{"compound": "TiV5C6", "space_group": "C2/m", "method": "r2SCAN", "relative spread of the superconducting gap Δ_k across the Fermi surface in r2SCAN [%]": 55, "coherence length ξ of the defect-free superconductor [nm]": 19, "intrinsic London penetration depth calculated with r²SCAN [nm]": 56, "electron–phonon coupling constant times mean square phonon energy in r2SCAN [meV²]": 1429, "Allen-Dynes logarithmic average frequency ω_ln calculated with the r2SCAN functional [meV]": 30.2}